Calculated properties

## Ru₂SiP (space group P4/mmm)
vdW-DF2 results
elastic constant C33: 304.3 GPa
elastic constant C44: 73.92 GPa
Poisson's ratio (Hill average): 0.293
longitudinal speed of sound in a polycrystal: 6.136 km/s
transverse speed of sound in a polycrystal: 3.319 km/s
elastic Debye temperature: 459.3 K